{"formula": "bismuth oxyselenide (Bi2O2Se)", "sg": "I4/mmm", "case": "r²SCAN-relaxed geometry", "xc": "r2SCAN with independent particles and r2SCAN's gap", "remark": "at long wavelengths", "refractive index": 3.30, "birefringence": 0.362}